HfZr<sub>3</sub>N<sub>4</sub> (#12) | DFT (PBEsol) | volume of the unit cell: 374.3 Å³ | number of formula units Z: 4
BaCrMoTe<sub>4</sub> (#62) | r2SCAN meta-GGA | cell volume V: 829.4 Å³ | number of atoms in the cell: 28
InGaAlP<sub>3</sub> (#8) | r2SCAN meta-GGA | unit-cell volume: 263.8 Å³ | number of formula units Z: 2
Li4NiSbO6 (C2) | r²SCAN+U | unit-cell volume: 215.0 Å³ | number of formula units Z: 2
Cs(Cl<sub>2</sub>)(NO<sub>3</sub>)<sub>2</sub> (#2) | r2SCAN meta-GGA | cell volume V (11 atoms): 212.4 Å³
TiV<sub>2</sub>C<sub>2</sub> (#166) | DFT (PBEsol) | cell volume V (hexagonal axes): 155.3 Å³ | number of formula units Z: 3 | volume per atom: 10.35 Å³
cadmium(II) selenide (#186) | DFT-LDA | unit-cell volume: 546.8 Å³ | number of atoms in the cell: 20
Cr<sub>2</sub>S<sub>3</sub>Se (#156) | rVV10 | volume of the conventional unit cell: 104.9 Å³ | number of atoms in the cell: 6 | volume per atom: 17.49 Å³
Ti<sub>4</sub>V<sub>2</sub>C<sub>3</sub> (#157) | HSE06 hybrid DFT | cell volume V: 108.2 Å³ | number of atoms in the cell: 9
CuAu-type InGaP<sub>2</sub> | DFT (PBE) | unit cell volume (4 atoms): 94.16 Å³
SrPd<sub>2</sub>Ge (#166) | r2SCAN meta-GGA | unit cell volume (hexagonal axes, 12 atoms): 262.3 Å³
NaAsF<sub>4</sub> (#5) | DFT (PBEsol) | cell volume: 211.0 Å³ | number of atoms in the cell: 12 | volume per atom: 17.58 Å³
Sc<sub>2</sub>HfAu<sub>2</sub> (#164) | HSEsol | conventional cell volume: 107.4 Å³ | number of atoms in the cell: 5
cuprous iodide (#67) | r²SCAN+D3(BJ) | volume of the unit cell: 240.0 Å³ | number of formula units Z: 4 | volume per atom: 30.00 Å³
Dy<sub>7</sub>Fe<sub>4</sub>Sn<sub>13</sub> (#83) | DFT (PBE) | unit cell volume: 566.2 Å³ | number of formula units Z: 1 | volume per atom: 23.59 Å³
B1 germanium carbide | r²SCAN+D3(BJ) | cell volume V: 80.98 Å³ | number of atoms in the cell: 8
antifluorite Li2Se (Fm-3m) | SevenNet-l3i5 (machine-learned potential) | volume of the unit cell: 222.8 Å³ | number of atoms in the cell: 12 | volume per atom: 18.56 Å³
Li4FeW2SbO12 (P1) | r²SCAN+U | cell volume V (Z = 1): 201.8 Å³
HgAuAsS<sub>3</sub> (#9) | r²SCAN+rVV10 | volume of the conventional unit cell (Z = 4): 549.6 Å³ | volume per atom: 22.90 Å³
Ba<sub>2</sub>CdTaO<sub>6</sub> (#225) | r²SCAN+rVV10 | conventional cell volume: 581.2 Å³ | number of formula units Z: 4
Na<sub>2</sub>SnSe<sub>3</sub> (#36) | r²SCAN+rVV10 | cell volume (24 atoms): 730.6 Å³
Ti<sub>6</sub>AlSb<sub>2</sub> (#189) | r2SCAN meta-GGA | volume of the conventional unit cell: 164.9 Å³ | number of atoms in the cell: 9
lanthanum(III) molybdate (#15) | r²SCAN+U | unit-cell volume (Z = 4): 1034 Å³
Li<sub>2</sub>CuF<sub>5</sub> (#15) | r2SCAN meta-GGA | volume of the unit cell: 337.3 Å³ | number of atoms in the cell: 32